Computed values

HSE06 predicts that Al3Pt4La [R-3m, rhombohedral] (biaxially strained by +1.5% in the (11-20) plane) has a softest optical mode frequency at q = 0 (negative if unstable) of 63.51 cm-1.
PBEsol predicts that Zn2Co3Hf [P4/mmm, tetragonal] (lattice fixed to that of VCo3Zn2) has a softest optical mode frequency at q = 0 (negative if unstable) of 113.0 cm-1.
BEEF-vdW predicts that VIr3 [Pm-3m] has a softest optical mode frequency at q = 0 (negative if unstable) of 115.9 cm-1.
PET-MAD-S 1.6+D3(BJ) (machine-learned potential) gives LaFClI [R3m, rhombohedral] (biaxially strained by +1.5% in the (0001) plane) a softest optical mode frequency at q = 0 (negative if unstable) of 76.76 cm-1.
PET-OMat-S (machine-learned potential) gives TiRhZn [C2/c] a softest optical mode frequency at q = 0 (negative if unstable) of 106.0 cm-1.
PBEsol predicts that platinum monosulfide [P42/mmc, tetragonal] (biaxially strained by -4.5% in the (100) plane) has a softest optical mode frequency at q = 0 (negative if unstable) of 105.5 cm-1.
LDA gives AlGa2PSb2 [I-4m2] a softest optical mode frequency at q = 0 (negative if unstable) of 59.82 cm-1.
PET-OMAD-S (machine-learned potential) gives ordered Sn0.5Ge2.5C [R3m, rhombohedral] a softest optical mode frequency at q = 0 (negative if unstable) of 45.50 cm-1.
HSE06 gives LaGaSe2 [P21] (+2% biaxial strain in the (001) plane) a softest optical mode frequency at q = 0 (negative if unstable) of 55.67 cm-1.
HSE12s gives Ir2YMgGe2 [P-3m1, trigonal] a softest optical mode frequency at q = 0 (negative if unstable) of 82.16 cm-1.
PET-OMat-S+D3(BJ) (machine-learned potential) gives C14H4Se12 [P21, monoclinic] a softest optical mode frequency at q = 0 (negative if unstable) of 17.99 cm-1.
SevenNet-l3i5 (machine-learned potential) predicts that Nb6C2ON3 [Cm, monoclinic] ((001) in-plane biaxial strain of +2.4%, no out-of-plane cell relaxation) has a softest optical mode frequency at q = 0 (negative if unstable) of 125.3 cm-1.
PBEsol predicts that SnNiCoMn [F-43m, cubic] (lattice fixed to that of MnCoNiAl) has a softest optical mode frequency at q = 0 (negative if unstable) of 223.4 cm-1.
HSE12s gives InCu2Sc [Fm-3m, cubic] (lattice fixed to that of GdCu2In) a softest optical mode frequency at q = 0 (negative if unstable) of 85.12 cm-1.
r2SCAN gives SnIn2TeO8 [Cmmm, orthorhombic] (pressure: 2 GPa) a softest optical mode frequency at q = 0 (negative if unstable) of 86.90 cm-1.
r2SCAN predicts that RhY2 [Fm-3m, cubic] (remark: doubtful: this method may have relaxed the cell to another structure than the given one) has a softest optical mode frequency at q = 0 (negative if unstable) of 111.0 cm-1.
r²SCAN+D3(BJ)-ATM gives YAgSSe [Cmm2] (+0.75% uniaxial strain along [010]) a softest optical mode frequency at q = 0 (negative if unstable) of 33.55 cm-1.
PBEsol predicts that BaB2SnO6 [R-3] (-1% biaxial strain in the (0001) plane) has a softest optical mode frequency at q = 0 (negative if unstable) of 88.48 cm-1, an ε_∞ (isotropic average) of 3.296, a direction-averaged n(0) of 1.816 and a birefringence Δn (n_e − n_o) of -0.109.
PBEsol gives CaZnF4 [I41/a] a softest optical mode frequency at q = 0 (negative if unstable) of 77.65 cm-1, an ε_∞ (isotropic average) of 2.420, a direction-averaged n(0) of 1.556 and a birefringence Δn (n_e − n_o) of -0.010. In experiments on it, the refractive index is 1.465 (at 589 nm, in the basal plane).
PBEsol gives Hf3TiO8 [C2/m] (-1.6% biaxial strain in the (001) plane) a softest optical mode frequency at q = 0 (negative if unstable) of 69.20 cm-1, an ε_∞ (isotropic average) of 5.465 and a direction-averaged n(0) of 2.338.
r2SCAN predicts that Cs2ZnF5 [P4/mmm] has a softest optical mode frequency at q = 0 (negative if unstable) of 56.55 cm-1.
LDA gives SnPb2STe2 [P3m1, trigonal] (pressure: 3 GPa) a softest optical mode frequency at q = 0 (negative if unstable) of 46.25 cm-1.
PBEsol gives SnPb3S4 [Amm2, orthorhombic] a softest optical mode frequency at q = 0 (negative if unstable) of 12.00 cm-1.
PBEsol predicts that AlSc2Cs3Sb3H3 [R3, rhombohedral] has a softest optical mode frequency at q = 0 (negative if unstable) of 39.14 cm-1, an ε_∞ (isotropic average) of 6.720 and a direction-averaged n(0) of 2.592.